First-principles data

* orthorhombic Y2Au4Ga5 (Fmmm): r²SCAN cell volume (44 atoms) 863.3 Å³
* CaVP2Se6 (P2/c): r²SCAN+rVV10 unit cell volume 495.0 Å³, number of formula units Z 2
* Al2C (P63/mmc): r²SCAN volume of the conventional unit cell (6 atoms) 78.72 Å³, volume per atom 13.12 Å³
* rhombohedral ScMgZrNb2Al5 (R-3m): r²SCAN volume of the unit cell (hexagonal axes, 60 atoms) 1069 Å³
* TiMoN2 (P4/mmm): r²SCAN cell volume V (Z = 1) 39.15 Å³
* orthorhombic Hg3Zn2S2Te3 (Imm2): LDA unit cell volume 544.2 Å³, number of formula units Z 2, volume per atom 27.21 Å³
* hexagonal W3Si8N14 (P-6m2): r²SCAN unit cell volume (Z = 1) 267.5 Å³
* hexagonal Th7Co3 (P6_3mc): r²SCAN unit cell volume 505.2 Å³, number of atoms in the cell 20
* rhombohedral MgCd4S4Te (R3m): MACE-MPA-0 (machine-learned potential) cell volume (hexagonal axes) 826.5 Å³, number of formula units Z 3
* tetragonal LiNiNbO4 (P4_322): r²SCAN+U unit cell volume 303.2 Å³, number of atoms in the cell 28
* PH2F3 (P1): r²SCAN+D4 unit cell volume (Z = 3) 211.7 Å³
* tetragonal Co8P (I4/mmm): r²SCAN unit cell volume (18 atoms) 192.8 Å³, volume per atom 10.71 Å³
* orthorhombic B3O4F (Pca2_1): r²SCAN cell volume V (32 atoms) 263.7 Å³
* GaAlAs2 (P3m1): PBEsol+D3(BJ) cell volume (4 atoms) 89.46 Å³
* tetragonal NbMo2W (P4/mmm): GGA-PBEsol unit cell volume (Z = 1) 63.53 Å³
* orthorhombic Sc3Cu4Ge4 (Immm): GGA-PBEsol cell volume V (Z = 2) 339.0 Å³, volume per atom 15.41 Å³
* cadmium telluride: GGA-PBE cell volume V 290.0 Å³, number of formula units Z 4
* WHfIr2O8 (Pmmm): MACE-MPA-0 (machine-learned potential) unit-cell volume (Z = 1) 142.3 Å³
* tetragonal MgAg2SnSe4 (I-42m): r²SCAN unit cell volume (16 atoms) 437.9 Å³, volume per atom 27.37 Å³
* rhombohedral ReSi2N4 (R3m): r²SCAN unit cell volume (hexagonal axes) 223.4 Å³, number of atoms in the cell 21
* tetragonal ZnPd2O4 (I4_1/amd): r²SCAN unit cell volume 327.6 Å³, number of atoms in the cell 28, volume per atom 11.70 Å³
* monoclinic In3Pb2 (C2/m): GGA-PBE volume of the conventional unit cell (10 atoms) 291.5 Å³, volume per atom 29.15 Å³
* rhombohedral BiNbHTe (R3m): r²SCAN conventional cell volume (hexagonal axes, Z = 3) 259.1 Å³
* GeS (Cmc21): r²SCAN+D4 unit cell volume (8 atoms) 211.4 Å³